DFT results

Q: What does r²SCAN+rVV10 give for tellurium(10-10) deposited on strontium hydride chloride (001)?
A: The W_sep is 0.194 J m⁻², the shortest film–substrate distance is 3.48 angstrom and the interface dipole (ID) is -0.117 eV.

Task: estimate the r²SCAN+rVV10 result for SrNb4O6(001) deposited on PdCoO2(01-12).
Answer: W_sep 1.72 J m⁻², shortest film–substrate distance 2.49 angstrom and contact potential difference -3.20 eV

Q: What does r²SCAN+rVV10 give for Ta(110) on N-ended Ta2N(11−21) (ε-Fe2N structure)?
A: The W_sep is 4.23 J m⁻², the work of adhesion (capped at twice the metal surface energy) is 4.23 J m⁻², the Young's contact angle is 61 ° and the interface spacing is 1.29 angstrom.

Q: What does r²SCAN+rVV10 give for Gd2BiO2(001) deposited on Sr2ZnN2(001) (remark: this method failed a lab check: work of separation)?
A: The W_sep is 1.45 J m⁻².

Q: What does r²SCAN+rVV10 give for InGaO3(11-20) deposited on copper cadmium germanium selenide (001)?
A: The W_sep is 0.724 J m⁻², the shortest film–substrate distance is 1.98 angstrom and the interface dipole (ID) is -0.0671 eV.

Q: What does r²SCAN+rVV10 give for gold(110) deposited on Cu2CdSiS4(010) (remark: this method failed a lab check: work of separation)?
A: The W_sep is 0.903 J m⁻².

Q: What does r²SCAN+rVV10 give for palladium(110) deposited on magnesium metavanadate (001) (remark: this method failed a lab check: work of separation)?
A: The W_sep is 1.22 J m⁻².

Q: What does r²SCAN+rVV10 give for Fm-3m Xe(100) on Pnma Sb2Se3(100)?
A: The W_sep is 0.14 J m⁻², the shortest film–substrate distance is 3.88 angstrom and the interface dipole (ID) is -0.13 eV.

Q: What does r²SCAN+rVV10 give for niobium ditelluride (20-1) deposited on LiZn(111)?
A: The W_sep is 1.02 J m⁻², the shortest film–substrate distance is 2.63 angstrom and the contact potential difference is 2.04 eV.

Task: estimate the r²SCAN+rVV10 result for scandium(III) telluride (001) deposited on potassium sulfide (110).
Answer: W_sep 0.76 J m⁻², shortest film–substrate distance 2.35 angstrom and interface dipole (ID) 1.70 eV

Task: estimate the r²SCAN+rVV10 result for NdHg(110) deposited on potassium fluoride (100), coincidence cell 2 (remark: this method failed a lab check: work of separation).
Answer: W_sep 0.558 J m⁻²

Task: estimate the r²SCAN+rVV10 result for SrAg5(0001) deposited on sodium nitrate (0001) (remark: this method failed a lab check: work of separation).
Answer: W_sep 0.619 J m⁻²

Q: What does r²SCAN+rVV10 give for copper tantalum telluride (110) deposited on indium phosphide (110)?
A: The W_sep is 0.770 J m⁻² and the shortest film–substrate distance is 2.21 angstrom.

Q: What does r²SCAN+rVV10 give for a CuAu(101)/molybdenum trioxide (100) stack (remark: this method failed a lab check: a work of adhesion's change between two substrates)?
A: The W_sep is 0.60 J m⁻², the work of adhesion (capped at twice the metal surface energy) is 0.60 J m⁻² and the Young's contact angle is 125 °.

Q: What does r²SCAN+rVV10 give for titanium ditelluride (0001) deposited on scandium oxide (110) (remark: this method failed a lab check: work of separation)?
A: The W_sep is 0.42 J m⁻².

Task: estimate the r²SCAN+rVV10 result for B13C2(01-12) deposited on AlGaN2(100) [wurtzite (11-20)] (remark: this method failed a lab check: work of separation).
Answer: W_sep 4.13 J m⁻²

Task: estimate the r²SCAN+rVV10 result for palladium diantimonide (100) deposited on V3Ge(100).
Answer: W_sep 2.81 J m⁻², shortest film–substrate distance 2.56 angstrom and contact potential difference 0.89 eV

Task: estimate the r²SCAN+rVV10 result for P63/mcm Y5Si3(0001) on P63/mmc Cr2AlC(0001).
Answer: W_sep 3.69 J m⁻², shortest film–substrate distance 2.35 angstrom and contact potential difference -1.01 eV

Task: estimate the r²SCAN+rVV10 result for chromium aluminum carbide (0001) deposited on thulium oxyiodide (001) (remark: this method failed a lab check: work of separation).
Answer: W_sep 0.72 J m⁻²

Q: What does r²SCAN+rVV10 give for NdSF(001) deposited on strontium orthovanadate (0001)?
A: The W_sep is 0.56 J m⁻², the shortest film–substrate distance is 2.19 angstrom and the interface dipole (ID) is 2.36 eV.

Q: What does r²SCAN+rVV10 give for a gold(111)/Sn-terminated strontium stannate (010) stack (remark: this method failed a lab check: a work of adhesion's change between two substrates)?
A: The W_sep is 1.12 J m⁻², the work of adhesion (capped at twice the metal surface energy) is 1.12 J m⁻² and the Young's contact angle is 95 °.

Task: estimate the r²SCAN+rVV10 result for YGa2(0001) deposited on aluminum nitride (0001)A, coincidence cell 3 (remark: this method failed a lab check: work of separation).
Answer: W_sep 3.11 J m⁻²

Task: estimate the r²SCAN+rVV10 result for technetium(0001) deposited on SrMg(110).
Answer: W_sep 2.28 J m⁻², shortest film–substrate distance 2.73 angstrom and contact potential difference 1.83 eV

Q: What does r²SCAN+rVV10 give for diiron boride (101) deposited on Rb2HgO2(001) (remark: this method failed a lab check: work of separation)?
A: The W_sep is 0.93 J m⁻².

Task: estimate the r²SCAN+rVV10 result for Pnma Sb2S3(100) on Imma Ca3GeO(121).
Answer: W_sep 1.41 J m⁻² and shortest film–substrate distance 2.54 angstrom

Task: estimate the r²SCAN+rVV10 result for P63mc AlN(11-20) on Fm-3m HfO2(110), fit 3.
Answer: W_sep 2.08 J m⁻², shortest film–substrate distance 1.76 angstrom and interface dipole (ID) 1.65 eV

Q: What does r²SCAN+rVV10 give for Mg2PN3(100) deposited on lead selenide (110)?
A: The W_sep is 0.74 J m⁻², the shortest film–substrate distance is 2.34 angstrom and the interface dipole (ID) is -1.03 eV.

Q: What does r²SCAN+rVV10 give for ScRh3(100) deposited on AlInAs2(001) [zincblende (100)] (remark: this method failed a lab check: work of separation)?
A: The W_sep is 2.53 J m⁻².

Q: What does r²SCAN+rVV10 give for gallium(III) selenide (010) deposited on Ba2NF(10-14)?
A: The W_sep is 1.08 J m⁻², the shortest film–substrate distance is 1.81 angstrom and the interface dipole (ID) is 2.67 eV.

Task: estimate the r²SCAN+rVV10 result for Ba3SnO(111) deposited on calcium fluoride (111) (remark: this method failed a lab check: work of separation).
Answer: W_sep 0.79 J m⁻²

Task: estimate the r²SCAN+rVV10 result for Au(001) on PtCoO2(01−12) (delafossite structure).
Answer: W_sep 1.68 J m⁻², work of adhesion (capped at twice the metal surface energy) 1.68 J m⁻², Young's contact angle 78 ° and interface spacing 1.95 angstrom

Q: What does r²SCAN+rVV10 give for P42/mnm RuO2(101) on P63/mmc Ru(0001)?
A: The W_sep is 3.14 J m⁻², the shortest film–substrate distance is 1.93 angstrom and the contact potential difference is 0.145 eV.